DFT results

LuZnAlC2 (P3m1) by hybrid DFT (HSE06) -> conventional cell volume (Z = 1) 61.95 Å³